Calculated properties

| formula | space group | system | functional | remark | result |
|---|---|---|---|---|---|
| Ag2RhF5 | Cmcm, #63 | (010) face, terminated by 2 F over 2 Ag, from the bulk band edges | HSE06 | - | surface ionization energy 8.17 eV |
| La4Zr3O12 | P-1, #2 | (031) face, terminated by La4Zr3O12 over La4Zr3O12, from the bulk band edges | r²SCAN | - | surface ionization energy 5.30 eV |
| Ba3Hf2TiO9 | P-3m1, #164 | (01-11) face, terminated by Ba3O3 over Hf2TiO6, from the bulk band edges | r²SCAN | - | surface ionization energy 3.66 eV |
| NaAlI4 | Pnma | (100) surface, ending in 2 I over Na, from the bulk band edges | r²SCAN+rVV10 | - | surface ionization energy 6.46 eV |
| NbN | I41md, #109 | (103) face, terminated by Nb over NbN, from the bulk band edges | HSE06 | - | surface ionization energy 4.58 eV |
| Cs2KYH6 | P21 | (001) surface | r²SCAN | - | surface ionization energy 3.87 eV |
| SrCoF5 | C2/c | (110) surface, ending in F over F and F, from the bulk band edges | HSE06 | - | surface ionization energy 11.63 eV |
| BaUTiO6 | P21/c | (011) surface, ending in O over O and Ba, from the bulk band edges | HSE06 | - | surface ionization energy 6.70 eV |
| Cu2GaAlTe4 | I-42m, #121 | (101) face, terminated by half a layer of Ga over Te, from the bulk band edges | r²SCAN+rVV10 | - | surface ionization energy 5.09 eV |
| Cu2AlBS4 | I-4 | (101) surface, ending in Cu over S, from the bulk band edges | r²SCAN | - | surface ionization energy 5.36 eV |
| YZnPS | - | substitutional selenium on the sulfur site (Se_S) in a sheet, 1 in every 8 substituted | r²SCAN | doubtful | ionization energy 6.50 eV |
| CdZnTe2 | I-42d, #122 | (110) face, terminated by Te over CdZn, from the bulk band edges | HSE06 | - | surface ionization energy 5.68 eV |
| Cs2Ag2PaTe4 | C222, #21 | (010) face | r²SCAN+rVV10 | - | surface ionization energy 2.37 eV |
| Zr3TiS8 | - | neutral zirconium vacancy (V_Zr) in a sheet, periodic cell with 36 atoms | HISS | - | ionization energy 7.44 eV |
| Al4SnO7 | Pmn21, #31 | (110) face, terminated by Al over O, from the bulk band edges | HSE06 | - | surface ionization energy 7.56 eV |
| rock-salt SrTe | Fm-3m | (100) surface, ending in SrTe over SrTe, from the bulk band edges | r²SCAN+rVV10 | - | surface ionization energy 4.73 eV |
| YAG (Y3Al5O12) | Ia-3d | (100) surface, ending in half a plane of YAl over 2 O, from the bulk band edges | HSE06 | - | surface ionization energy 7.63 eV |
| CsKPdH2 | I4mm, #107 | (110) face, thickness t = 9.0 Å | PBEsol | - | surface ionization energy 3.13 eV |
| orthorhombic GeS2 | Fdd2, #43 | (100) face, terminated by half a layer of Ge over S, from the bulk band edges | HSE06 | - | surface ionization energy 7.27 eV |
| ReO3-type WO3 | - | (100) face, terminated by half a layer of O over WO2, from the bulk band edges | r²SCAN | - | surface ionization energy 7.30 eV |
| ZrSSe | P2/m, #10 | 2D slab, 4 monolayers | HSE06+D3 | - | surface ionization energy 6.46 eV |
| scheelite-type KTcO4 | I41/a | (001) surface, ending in 2 O over KTc, from the bulk band edges | HSE06 | - | surface ionization energy 8.74 eV |
| Cs2C2O4 | Pbam | (111) surface | r²SCAN | - | surface ionization energy 4.67 eV |
| Sr3BCNCl2 | Pnma, #62 | (201) face, terminated by SrCl (out of Sr2CCl) over N, SrB, SrC (out of Sr2CCl) and CCl, from the bulk band edges | r²SCAN | - | surface ionization energy 2.95 eV |